Q: What does r2SCAN meta-GGA give for hexagonal Y<sub>2</sub>AgAuO<sub>4</sub> [#187]?
A: The isochoric heat capacity C<sub>V</sub> at T = 50 K is 50.4 J/(mol K), the isochoric heat capacity C<sub>V</sub> at T = 100 K is 87.2 J/(mol K), the isochoric heat capacity C<sub>V</sub> at T = 200 K is 139.2 J/(mol K), the isochoric heat capacity C<sub>V</sub> at T = 298 K is 165.6 J/(mol K), the isochoric heat capacity C<sub>V</sub> at T = 600 K is 189.6 J/(mol K) and the isochoric heat capacity C<sub>V</sub> at T = 1000 K is 196.0 J/(mol K).

Task: estimate the r2SCAN meta-GGA result for orthorhombic YCuO<sub>3</sub> [#62].
Answer: isochoric heat capacity C<sub>V</sub> at T = 50 K 11.5 J/(mol K), isochoric heat capacity C<sub>V</sub> at T = 100 K 37.0 J/(mol K), isochoric heat capacity C<sub>V</sub> at T = 200 K 76.5 J/(mol K), isochoric heat capacity C<sub>V</sub> at T = 298 K 97.0 J/(mol K), isochoric heat capacity C<sub>V</sub> at T = 600 K 116.5 J/(mol K) and isochoric heat capacity C<sub>V</sub> at T = 1000 K 121.5 J/(mol K)

Task: estimate the r2SCAN meta-GGA result for rhombohedral LiTaTeO<sub>6</sub> [#146].
Answer: phonon contribution to the entropy (T = 50 K) 6.3 J/(mol K), phonon contribution to the entropy (T = 100 K) 29.7 J/(mol K), phonon contribution to the entropy (T = 200 K) 92.7 J/(mol K), phonon contribution to the entropy (T = 298 K) 150.3 J/(mol K), phonon contribution to the entropy (T = 600 K) 280.8 J/(mol K) and phonon contribution to the entropy (T = 1000 K) 388.8 J/(mol K)

Q: What does r2SCAN meta-GGA give for monoclinic Sr<sub>2</sub>HfSnO<sub>6</sub> [#14]?
A: The isochoric heat capacity C<sub>V</sub> at T = 50 K is 39 J/(mol K), the isochoric heat capacity C<sub>V</sub> at T = 100 K is 99 J/(mol K), the isochoric heat capacity C<sub>V</sub> at T = 200 K is 169 J/(mol K), the isochoric heat capacity C<sub>V</sub> at T = 298 K is 202 J/(mol K), the isochoric heat capacity C<sub>V</sub> at T = 600 K is 235 J/(mol K) and the isochoric heat capacity C<sub>V</sub> at T = 1000 K is 244 J/(mol K).

Task: estimate the PBEsol+DMFT result for a (101)-oriented surface of tetragonal VIr<sub>3</sub>In<sub>2</sub> [#123] (5.6 Å thick layer).
Answer: electronic specific heat coefficient 10.032 mJ/(mol K²)

Task: estimate the r2SCAN meta-GGA result for MnFeGa [I4mm].
Answer: formation energy relative to the convex hull 98 meV per atom, crystal binding energy relative to isolated atoms 3.65 eV per atom, density of states at the Fermi level 0.91 per eV per atom, band value of the electronic specific heat coefficient 6.39 mJ/(mol K²) and volumetric mass density 7.50 g/cc

Task: estimate the r2SCAN meta-GGA result for Sc6As3Se2S [C2/m].
Answer: formation energy relative to the convex hull 13 meV per atom, crystal binding energy relative to isolated atoms 5.19 eV per atom, density of states at the Fermi level 0.40 per eV per atom, band value of the electronic specific heat coefficient 11.3 mJ/(mol K²) and volumetric mass density 4.72 g/cc

Q: What does PBEsol+DMFT give for Co5As [Cmmm]?
A: The electronic specific heat coefficient is 62.52 mJ/(mol K²).